- Al$_{2}$GaZnSr (I4mm, #107): r2SCAN L* 81, colour parameter a* -4, CIELAB b* (+ yellow, − blue) 1, CIELAB chroma 4
- AgInGa2 (C2/m): r2SCAN L* 92, colour parameter a* -1, CIELAB b* (+ yellow, − blue) -1, CIELAB chroma 2
- Y$_{5}$PTe$_{4}$ (I4/mmm, #139): r2SCAN+rVV10 L* 53, colour parameter a* 4, CIELAB b* (+ yellow, − blue) -6, CIELAB chroma 7
- Bi$_{2}$Ag$_{2}$CaSr (P$\bar{3}$m1, #164): r2SCAN+rVV10 L* 79, colour parameter a* -4, CIELAB b* (+ yellow, − blue) -2, CIELAB chroma 4
- WHfSi (Pnma, #62): r2SCAN L* 76, colour parameter a* 0.00, CIELAB b* (+ yellow, − blue) 0.00, CIELAB chroma 0.00
- Y2RhPt3Al4 (P-4m2): r2SCAN L* 79, colour parameter a* 3, CIELAB b* (+ yellow, − blue) 6, CIELAB chroma 6
- Ga$_{5}$Mg$_{2}$ (C2/m, #12): r2SCAN L* 95, colour parameter a* 0.00, CIELAB b* (+ yellow, − blue) -1, CIELAB chroma 1
- AlZn$_{3}$Hf$_{2}$ (Fmmm, #69): r2SCAN L* 74, colour parameter a* 1, CIELAB b* (+ yellow, − blue) 4, CIELAB chroma 4